{"compound": "CrSi2-type tantalum digermanide", "method": "PBE", "unit-cell volume [Å³]": 148.5, "number of atoms in the cell": 9}
{"compound": "Ba₂YAgO₄", "space_group": "P4/mmm", "method": "LDA", "unit cell volume (8 atoms) [Å³]": 152.4}
{"compound": "Sc₂GeSiO₇", "space_group": "Cm", "method": "MACE-MPA-0 (machine-learned potential)", "cell volume [Å³]": 271.7, "number of atoms in the cell": 22}
{"compound": "LaCu2Ge2", "space_group": "I4/mmm", "method": "r²SCAN+rVV10+SOC", "volume of the unit cell (10 atoms) [Å³]": 178.6, "volume per atom [Å³]": 17.86}
{"compound": "MgAl₄ON₄", "space_group": "R3m", "method": "HSE06+D3", "volume of the unit cell (hexagonal axes, 30 atoms) [Å³]": 301.5}
{"compound": "Zr₄N₅", "space_group": "I4/m", "method": "r2SCAN", "unit cell volume [Å³]": 234.9, "number of formula units Z": 2}
{"compound": "yttrium orthoniobate", "space_group": "P2/c", "method": "MACE-MPA-0 (machine-learned potential)", "unit cell volume [Å³]": 152.8, "number of atoms in the cell": 12, "volume per atom [Å³]": 12.73}
{"compound": "Ni₂C", "space_group": "Pnnm", "method": "HSE06", "unit-cell volume (6 atoms) [Å³]": 55.61}
{"compound": "Lu₃SnSe₂", "space_group": "Immm", "method": "r2SCAN", "unit cell volume [Å³]": 294.6, "number of formula units Z": 2}
{"compound": "ScRhCuSi₂", "space_group": "F222", "method": "HSEsol+SOC", "unit cell volume [Å³]": 292.3, "number of formula units Z": 4}
{"compound": "nickeline (NiAs)", "space_group": "P63/mmc", "method": "PBE", "unit cell volume [Å³]": 58.14, "number of atoms in the cell": 4, "volume per atom [Å³]": 14.54}
{"compound": "Ti2NbCN2", "space_group": "I4mm", "method": "r2SCAN", "unit-cell volume [Å³]": 121.8, "number of atoms in the cell": 12}
{"compound": "Al₅InAs₅P", "space_group": "Cm", "method": "MACE-MPA-0+D3(BJ) (machine-learned potential)", "cell volume V (24 atoms) [Å³]": 555.0}
{"compound": "α-uranyl oxide", "space_group": "P3̄m1", "method": "PBEsol", "unit cell volume [Å³]": 50.43, "number of formula units Z": 1}
{"compound": "Y₂Cu₂Sn", "space_group": "Cmmm", "method": "MS2", "volume of the unit cell (10 atoms) [Å³]": 210.8}
{"compound": "SrMn₂As₂O₈", "space_group": "R3̄", "method": "PBE+U", "cell volume (hexagonal axes, Z = 3) [Å³]": 521.0, "volume per atom [Å³]": 13.36}
{"compound": "Ti5MnPt6", "space_group": "Immm", "method": "r2SCAN", "cell volume (24 atoms) [Å³]": 365.5}
{"compound": "Sr₂SI₂", "space_group": "R3̄m", "method": "r²SCAN+D3(BJ)", "unit cell volume (hexagonal axes) [Å³]": 554.0, "number of formula units Z": 3}
{"compound": "lead(II) metasilicate", "space_group": "Pm3̄m", "method": "CAM-B3LYP", "unit cell volume (Z = 1) [Å³]": 51.12, "volume per atom [Å³]": 10.22}
{"compound": "Pt₂InP", "space_group": "Pmn2₁", "method": "PBEsol", "volume of the unit cell [Å³]": 134.5, "number of formula units Z": 2}
{"compound": "RuNi", "space_group": "Pmmn", "method": "PBEsol", "conventional cell volume (4 atoms) [Å³]": 47.84}
{"compound": "Co₈PdPtNi₄", "space_group": "Pm", "method": "r2SCAN", "volume of the unit cell (Z = 1) [Å³]": 161.2}
{"compound": "Ba₄Hf₃O₈(O₂)₂", "space_group": "C2/c", "method": "r²SCAN+rVV10", "volume of the conventional unit cell [Å³]": 1132, "number of formula units Z": 4}
{"compound": "CuHgGe2P3As", "space_group": "P1", "method": "PET-OMat-S (machine-learned potential)", "unit cell volume (8 atoms) [Å³]": 173.9}